Simulation summary

| Crystal | Symmetry | Theory | Remark | Result |
|---|---|---|---|---|
| rhombohedral GeP₃ | R3̄m, rhombohedral | HSE06 + SOC | - | undoped Seebeck coefficient at 300 K 2 μV K⁻¹; undoped Seebeck coefficient at 600 K 5 μV K⁻¹; undoped Seebeck coefficient at 900 K 8 μV K⁻¹ |
| hexagonal sodium strontium arsenide (NaSrAs) | P6̄2m, hexagonal | r2SCAN + SOC | - | undoped Seebeck coefficient at 900 K -605 μV K⁻¹ |
| tetragonal lanthanum iridium germanide (LaIrGe₃) | I4mm, tetragonal | HSE06 + SOC | - | undoped Seebeck coefficient at 300 K 1 μV K⁻¹; undoped Seebeck coefficient at 600 K 2 μV K⁻¹; undoped Seebeck coefficient at 900 K 2 μV K⁻¹ |
| Ba2Ge | Pnma | r2SCAN + SOC | The undoped crystal's own electrons and holes change the coefficient by 10 μV/K or more up to 10¹⁸ per cm³ at 300 K, up to 10¹⁹ at 600 K and up to 10²⁰ at 900 K, and the second set's often at heavier doping and lower temperature too. Those values, of which some even have their sign reversed, hang on the gap, and on giving electrons and holes the same relaxation time. r2SCAN usually makes a gap too narrow. HSE06 gives these bands a gap of 0.33 eV | intrinsic Seebeck coefficient along the c axis at 300 K -94 μV K⁻¹ |
| rhombohedral CdGa₄As₄S | R3m, rhombohedral | r2SCAN + SOC | The undoped crystal's own electrons and holes change the coefficient by 10 μV/K or more up to 10¹⁸ per cm³ at 900 K, and the second set's often at heavier doping and lower temperature too. Those values hang on the gap, and on giving electrons and holes the same relaxation time. r2SCAN usually makes a gap too narrow. HSE06 gives these bands a gap of 1.17 eV | intrinsic S_aa(600 K) -449 μV K⁻¹; intrinsic S_aa(900 K) -325 μV K⁻¹; intrinsic Seebeck coefficient along the c axis at 600 K -705 μV K⁻¹; intrinsic Seebeck coefficient along the c axis at 900 K -484 μV K⁻¹ |
| orthorhombic Ag₂SnTe₂S | Cmc2₁, orthorhombic | r2SCAN + SOC | The undoped crystal's own electrons and holes change the coefficient by 10 μV/K or more up to 10¹⁹ per cm³ at 300 K, up to 10²⁰ at 600 K and up to 10²⁰ at 900 K, and the second set's often at heavier doping and lower temperature too. Those values, of which some even have their sign reversed, hang on the gap, and on giving electrons and holes the same relaxation time. r2SCAN usually makes a gap too narrow. HSE06 gives these bands a gap of 0.52 eV | intrinsic S_aa(300 K) -170 μV K⁻¹; intrinsic S_aa(600 K) -111 μV K⁻¹; intrinsic S_aa(900 K) -92 μV K⁻¹; b-axis Seebeck coefficient α_b (undoped, T = 300 K) -202 μV K⁻¹; b-axis Seebeck coefficient α_b (undoped, T = 600 K) -108 μV K⁻¹; b-axis Seebeck coefficient α_b (undoped, T = 900 K) -83 μV K⁻¹ |
| orthorhombic thallium copper tantalum sulfide (TlCu₂TaS₄) | Ama2, orthorhombic | r2SCAN + SOC | - | undoped Seebeck coefficient at 900 K 24 μV K⁻¹ |
| Ge4TeSe3 | Pmn21 | r2SCAN + SOC | The undoped crystal's own electrons and holes change the coefficient by 10 μV/K or more up to 10¹⁸ per cm³ at 600 K and up to 10¹⁹ at 900 K, and the second set's often at heavier doping and lower temperature too. Those values hang on the gap, and on giving electrons and holes the same relaxation time. r2SCAN usually makes a gap too narrow. HSE06 gives these bands a gap of 0.81 eV | intrinsic S_aa(300 K) 580 μV K⁻¹; intrinsic S_aa(600 K) 244 μV K⁻¹; intrinsic S_aa(900 K) 160 μV K⁻¹; b-axis Seebeck coefficient α_b (undoped, T = 300 K) 844 μV K⁻¹; b-axis Seebeck coefficient α_b (undoped, T = 600 K) 378 μV K⁻¹; b-axis Seebeck coefficient α_b (undoped, T = 900 K) 179 μV K⁻¹ |
| orthorhombic magnesium gallium rhodium oxide (MgGaRhO₄) | Imma, orthorhombic | r2SCAN + SOC | The undoped crystal's own electrons and holes change the coefficient by 10 μV/K or more up to 10¹⁸ per cm³ at 900 K, and the second set's often at heavier doping and lower temperature too. Those values hang on the gap, and on giving electrons and holes the same relaxation time. r2SCAN usually makes a gap too narrow. HSE06 gives these bands a gap of 2.60 eV | intrinsic S_aa(600 K) -623 μV K⁻¹; intrinsic S_aa(900 K) -487 μV K⁻¹; b-axis Seebeck coefficient α_b (undoped, T = 600 K) -547 μV K⁻¹; b-axis Seebeck coefficient α_b (undoped, T = 900 K) -416 μV K⁻¹; intrinsic Seebeck coefficient along the c axis at 600 K -491 μV K⁻¹; intrinsic Seebeck coefficient along the c axis at 900 K -367 μV K⁻¹ |
| orthorhombic AgInSeS | I2₁2₁2₁, orthorhombic | HSE06 + SOC | - | intrinsic S_aa(900 K) -524 μV K⁻¹; b-axis Seebeck coefficient α_b (undoped, T = 900 K) -510 μV K⁻¹; intrinsic Seebeck coefficient along the c axis at 900 K -523 μV K⁻¹ |
| orthorhombic YNbPt₂Sn₂ intermetallic | Pmn2₁, orthorhombic | r2SCAN + SOC | The undoped crystal's own electrons and holes change the coefficient by 10 μV/K or more up to 10¹⁸ per cm³ at 600 K and up to 10¹⁹ at 900 K, and the second set's often at heavier doping and lower temperature too. Those values, of which some even have their sign reversed, hang on the gap, and on giving electrons and holes the same relaxation time. HSE06 gives these bands a gap of 0.93 eV | intrinsic S_aa(300 K) 282 μV K⁻¹; intrinsic S_aa(600 K) 110 μV K⁻¹; intrinsic S_aa(900 K) 55 μV K⁻¹; b-axis Seebeck coefficient α_b (undoped, T = 300 K) -1005 μV K⁻¹; b-axis Seebeck coefficient α_b (undoped, T = 600 K) -374 μV K⁻¹; b-axis Seebeck coefficient α_b (undoped, T = 900 K) -119 μV K⁻¹ |
| hexagonal molybdenum sulfide (MoS₂) | P6₃/mmc, hexagonal | r2SCAN + SOC | - | intrinsic S_aa(900 K) -273 μV K⁻¹ |